Calculated properties

compound & space group & method & result \\
\hline
Ag4CuAl3 & P2/m & HSE06 & volume of the unit cell 128.4 Å³; number of formula units Z 1 \\
ScInN₂ & Pna2₁, No. 33 & PET-MAD-S 1.6+D3(BJ) (machine-learned potential) & volume of the unit cell (16 atoms) 236.8 Å³ \\
gold monoselenide & C2/m, No. 12 & AM05 & volume of the unit cell (8 atoms) 199.0 Å³ \\
Zn2MoSiN4 & P1 & r2SCAN & volume of the unit cell (16 atoms) 180.0 Å³ \\
MnMg₃O₄ & Cmmm, No. 65 & r²SCAN+U & volume of the unit cell 156.0 Å³; number of atoms in the cell 16 \\
C₂₄H₂₆CuO₄ & P1̄, No. 2 & r²SCAN+rVV10 & volume of the unit cell 482.3 Å³; number of atoms in the cell 55 \\
Al₄CuRu & I422, No. 97 & r2SCAN & volume of the unit cell 181.6 Å³; number of atoms in the cell 12; volume per atom 15.13 Å³ \\
Ga₃AlS₄F₄ & P3m1, No. 156 & rVV10 & volume of the unit cell 234.7 Å³; number of formula units Z 1 \\
In2PSb & P-4m2 & PBEsol & volume of the unit cell 118.8 Å³; number of formula units Z 1 \\
InIrSc₂ & Fm3̄m, No. 225 & r2SCAN & volume of the unit cell 305.1 Å³; number of atoms in the cell 16 \\
LiAl(BH4)4 & P-4 & r²SCAN+rVV10 & volume of the unit cell 171.2 Å³; number of formula units Z 1 \\
NpLiO₄ & P2₁/c, No. 14 & r2SCAN & volume of the unit cell 156.7 Å³; number of atoms in the cell 12 \\